Calculated properties

We ran r2SCAN+rVV10 on C12H14Cu3I3N4S [P-1, triclinic] and found that its elastic constant (C45) is -3.8 GPa, its elastic constant (C46) is -4.0 GPa and its elastic constant (C56) is 2.6 GPa.

When Ca2AgAuP2 [P-6m2] is calculated with r2SCAN, the absorption of a small sphere in water (400 to 700 nm) is 9.1 μm²/μm³ and the absorption of a small sphere in water (700 to 1350 nm) is 1.7 μm²/μm³.